First-principles data

formula & symmetry & case & functional & result \\
\hline
Cs2Mg2PSb & P4mm & - & r²SCAN & lowest optical phonon at the zone centre (negative if imaginary) 53.18 cm⁻¹; mean lattice thermal conductivity at 300 K 1.685 W/(m K); lattice thermal conductivity across the c axis at 300 K 2.227 W/(m K); lattice thermal conductivity along the c axis at 300 K 0.602 W/(m K); mean lattice thermal conductivity at 300 K with a single isotope of each element 1.700 W/(m K) \\
VZn5 & P2/m & on the lattice of ZrZn5 & HSE06 & lowest optical phonon at the zone centre (negative if imaginary) 92.77 cm⁻¹ \\